DFT results

We ran r2SCAN on Pb2Y5O12 (C2/m, no. 12) and found that its lowest ω_opt(Γ) (< 0 if imaginary) is 70.53 cm^-1. When P63/mmc Tb(0001) on Ia-3 Pr2O3(110), fit 2 is calculated with r2SCAN+rVV10 with HSE06 band edges (remark: this method failed a lab check: a barrier's change between two metals on one substrate; 4f levels left out), the ΦBn is 0.754 eV and the ΦBp is 4.29 eV. When BaSiAs3 (P1, no. 1) is calculated with r2SCAN+rVV10, the elastic stiffness constant C11 is 80.8 GPa, the elastic stiffness constant C12 is 20.4 GPa, the elastic stiffness constant C13 is 7.8 GPa, the elastic stiffness constant C22 is 71.6 GPa, the elastic stiffness constant C23 is 19.6 GPa and the elastic stiffness constant C33 is 50.7 GPa. When Mg5La4Ge6 (Cmc2_1, no. 36) is calculated with r2SCAN, the imaginary part of the interband dielectric function at 0.5 eV is 14, the imaginary part of the interband dielectric function at 0.75 eV is 11, the imaginary part of the interband dielectric function at 1 eV is 11, the imaginary part of the interband dielectric function at 1.25 eV is 12, the imaginary part of the interband dielectric function at 1.5 eV is 15 and the imaginary part of the interband dielectric function at 2 eV is 23. We ran r2SCAN+rVV10 shifted to the HSE06 gap on platinum(IV) sulfate (C2/m, no. 12) and found that its absorption threshold for vertical transitions at α = 1 μm⁻¹ is 3.93 eV, its calculated blueshift of the absorption onset from the bandgap is 0.30 eV, its absorption threshold for vertical transitions at α = 10 μm⁻¹ is 4.09 eV, its direct optical absorption coefficient α at λ = 589 nm is 0.00 per μm and its η_max of an ideal 0.5 μm thick solar cell (direct transitions only) is 0.1 %. We ran r2SCAN shifted to the HSE06 gap on Zn2HgLiF8 (Cmmm, no. 65) and found that its refractive index n (λ → ∞) is 2.01, its ion-clamped dielectric constant is 4.05, its Δn(λ → ∞) is 0.793, its Δn at 589 nm is 2.282 and its absorption threshold for vertical transitions at α = 1 μm⁻¹ is 1.46 eV. When Sc3SbSe2 (Immm, no. 71) (at 0.5 GPa) is calculated with LDA, the atomic volume is 20.5 Å³/atom. We ran r2SCAN on ordered CuAlTe0.5S1.5 (C2, no. 5) and found that its mass density is 4.14 g/cm^3, its energy relative to the most stable decomposition products is 46 meV per atom and its cohesive energy of the solid is 4.05 eV/atom. We ran HSE06 on Li_Cu in CuZr4As (P4/mcc, no. 124) (1 in 4) and found that its DOS within ~0.4 eV of EF is 0.683 states/eV per atom. When Nb2CSi (P6_3/mmc, no. 194) is calculated with PBEsol, the bulk elastic modulus is 221 GPa. When CaNiRuO6 (C2) (at 300 K) is calculated with r2SCAN+U, the median speed of heat-carrying phonons along the lowest-κ direction is 1.9 km/s and the median relaxation time of heat-carrying phonons along the lowest-κ direction is 6.8 ps. We ran r2SCAN+U+rVV10 on VPaCl6 (C2/m, no. 12) and found that its net spin moment is 0.50 μB per atom. When a film of crystalline Hf3Zr on a-Al2O3, with 7 O/nm² at the interface is calculated with r2SCAN (remark: a learned potential made the glass), the metal work function after separation from the dielectric is 3.881 eV and the unrelaxed work of separation is 2.353 J/m2. We ran HSE06 on Na4OI2 (100) (I4/mmm, no. 139) (11.6 Å film) and found that its calculated Eg (direct) is 3.303 eV. We ran RPBE on the (11-20) surface of CuSiPSe (R3m) and found that its *CO adsorption energy ΔE from RPBE is -0.37 eV, its *COOH adsorption energy ΔE from RPBE is -0.43 eV and its CO adsorption energy minus COOH adsorption energy using the RPBE functional is 0.06 eV. We ran r2SCAN on Ir2ZrHfLa (I-4m2, no. 119) and found that its La-5d N(EF) per eV per La atom is 1.03, its La-4f N(EF) per eV per La atom is 0.073, its Hf-5d N(EF) per eV per Hf atom is 0.78, its Zr-4d N(EF) per eV per Zr atom is 0.84 and its Ir-5d N(EF) per eV per Ir atom is 0.23.